1. BiCs₂ClF₄ (space group Amm2, orthorhombic): r2SCAN volume of the unit cell (16 atoms) 378.1 Å³
2. AgIr₅ (space group P4/mmm, tetragonal): LAK volume of the unit cell (Z = 1) 92.17 Å³, volume per atom 15.36 Å³
3. Ga₂ZnCa (space group R3̄m, rhombohedral): PET-OMAD-S (machine-learned potential) volume of the unit cell (hexagonal axes, Z = 3) 244.6 Å³
4. Zr11Ge5O32 (space group P-4): PBEsol volume of the unit cell (48 atoms) 517.0 Å³, volume per atom 10.77 Å³
5. GeSb2Te4 (space group I-4m2): PBEsol volume of the unit cell (Z = 2) 429.5 Å³
6. Cu₂ScY (space group P4/mmm, tetragonal): PBEsol volume of the unit cell (4 atoms) 73.27 Å³, volume per atom 18.32 Å³
7. AgBSe₂ (space group P1̄, triclinic): r2SCAN+D3(BJ) volume of the unit cell (8 atoms) 193.0 Å³
8. Sc8Te3S5Se2 (space group P1): MACE-MPA-0 (machine-learned potential) volume of the unit cell 403.6 Å³, number of formula units Z 1
9. PbAuNaTe₂ (space group P2/c, monoclinic): optB86b-vdW volume of the unit cell (Z = 2) 316.7 Å³, volume per atom 31.67 Å³
10. NbTaRb₂O₆ (space group Pmm2, orthorhombic): PBEsol volume of the unit cell 132.5 Å³, number of formula units Z 1
11. AlMg₂AgS₄ (space group Pmn2₁, orthorhombic): r2SCAN+rVV10 volume of the unit cell (Z = 2) 349.1 Å³
12. CaMg3Te4 (space group P4/mmm): r2SCAN+rVV10 volume of the unit cell (8 atoms) 221.0 Å³